{"compound": "AgNO3 (lunar caustic)", "space_group": "R3c, rhombohedral", "method": "r2SCAN+D4", "unit cell volume (hexagonal axes, Z = 6) [Å³]": 367.8}
{"compound": "W4Mo", "space_group": "C2/m", "method": "PBE", "unit cell volume [Å³]": 161.0, "number of formula units Z": 2, "volume per atom [Å³]": 16.10}
{"compound": "Zr2TaWN2", "space_group": "P4mm, tetragonal", "method": "r2SCAN+SOC", "unit cell volume [Å³]": 88.64, "number of atoms in the cell": 6}
{"compound": "CsKTe", "space_group": "P6_3, hexagonal", "method": "SCAN", "unit cell volume [Å³]": 1911, "number of formula units Z": 14}
{"compound": "Rb3TaTeSe3", "space_group": "R3m, rhombohedral", "method": "r2SCAN+rVV10", "unit cell volume (hexagonal axes, Z = 3) [Å³]": 874.1, "volume per atom [Å³]": 36.42}
{"compound": "Mg3CdZn4O8", "space_group": "R-3m", "method": "SevenNet-l3i5 (machine-learned potential)", "unit cell volume (hexagonal axes) [Å³]": 503.1, "number of formula units Z": 3}
{"compound": "Ag3As", "space_group": "Pmm2", "method": "rev-vdW-DF2", "unit cell volume (4 atoms) [Å³]": 72.49, "volume per atom [Å³]": 18.12}
{"compound": "Eu3Au14Bi", "space_group": "P3m1", "method": "PBE+U", "unit cell volume (Z = 1) [Å³]": 385.2}
{"compound": "Be3SiB2", "space_group": "I-42d, tetragonal", "method": "r²SCAN", "unit cell volume (Z = 4) [Å³]": 205.9, "volume per atom [Å³]": 8.580}
{"compound": "antiperovskite Ca3PbO", "space_group": "Pm-3m", "method": "PBE+D3", "unit cell volume [Å³]": 113.2, "number of atoms in the cell": 5}
{"compound": "TaNb2WS8", "space_group": "P-6m2, hexagonal", "method": "rev-vdW-DF2", "unit cell volume [Å³]": 228.7, "number of atoms in the cell": 12}
{"compound": "hcp Al", "space_group": "P63/mmc", "method": "PBEsol", "unit cell volume [Å³]": 32.64, "number of atoms in the cell": 2, "volume per atom [Å³]": 16.32}
{"compound": "Y2Pt4In3Si", "space_group": "P-4m2, tetragonal", "method": "r²SCAN", "unit cell volume (Z = 1) [Å³]": 204.9}
{"compound": "LuAlF6", "space_group": "R-3, rhombohedral", "method": "r2SCAN+rVV10", "unit cell volume (hexagonal axes) [Å³]": 309.4, "number of atoms in the cell": 24}
{"compound": "K3NaW2Tc2O12", "space_group": "R-3m, rhombohedral", "method": "r2SCAN+rVV10", "unit cell volume (hexagonal axes) [Å³]": 715.2, "number of formula units Z": 3}
{"compound": "IrCo2Ni", "space_group": "Pmmm", "method": "MACE-MPA-0 (machine-learned potential)", "remark": "not the ground state", "unit cell volume (Z = 1) [Å³]": 48.10}